DFT results

- Li6OTe2 (P-3m1): r2SCAN+D3(BJ)-ATM cell volume 144.5 Å³, number of formula units Z 1
- NiTi2 (Fm-3m): DFT-PBEsol cell volume 191.9 Å³, number of atoms in the cell 12